Computed values

## orthorhombic Ni3Co2W2 [Cmmm]
DFT (r2SCAN) results
unit cell volume: 171.6 Å³
number of formula units Z: 2

## orthorhombic Nb3U2Ge4 [Pnma]
DFT (r2SCAN) results
volume of the conventional unit cell (Z = 4): 689.0 Å³
volume per atom: 19.14 Å³

## trigonal YGaN2 [P3m1]
PET-OMAD-S (machine-learned potential) results
volume of the unit cell (Z = 1): 58.53 Å³

## trigonal In3GaAs4 [P-3m1]
SevenNet-l3i5 (machine-learned potential) results
unit-cell volume: 186.7 Å³
number of formula units Z: 1

## tetragonal LiRbS [P4/nmm]
r²SCAN+rVV10 results
cell volume (Z = 2): 138.3 Å³

## Pd3Pt3SnSi2 [P-6]
DFT (r2SCAN) results
unit cell volume: 138.2 Å³
number of formula units Z: 1
volume per atom: 15.36 Å³

## orthorhombic Sn7C3 [Imm2]
PET-OMat-S (machine-learned potential) results
unit-cell volume (Z = 2): 467.7 Å³

## trigonal Zr6C2N [P-31m]
DFT (r2SCAN) results
conventional cell volume (Z = 1): 153.4 Å³

## HfVAl2 [P4/mmm]
MACE-MPA-0 (machine-learned potential) results
unit cell volume (4 atoms): 65.05 Å³

## L10 CuPd
DFT (r2SCAN) results
unit cell volume (2 atoms): 26.56 Å³
volume per atom: 13.28 Å³

## Tc8BC [P-6m2]
DFT-PBEsol results
cell volume (Z = 1): 124.1 Å³
volume per atom: 12.41 Å³

## rhombohedral AsSb2Te4 [R-3m]
r²SCAN+rVV10 results
cell volume V (hexagonal axes): 636.4 Å³
number of formula units Z: 3

## rhombohedral ZnPbS2 [R-3m]
DFT-PBEsol results
cell volume V (hexagonal axes): 243.4 Å³
number of formula units Z: 3

## orthorhombic Ga2ZnGeN4 [Pmn2_1]
HSE06+D3 results
unit cell volume: 177.8 Å³
number of formula units Z: 2
volume per atom: 11.11 Å³

## Ti3AuZn2 [P4/mmm]
DFT (r2SCAN) results
cell volume V: 95.40 Å³
number of formula units Z: 1

## Mn2Ni2GeSi [Pmc21]
DFT (r2SCAN) results
unit cell volume: 151.0 Å³
number of formula units Z: 2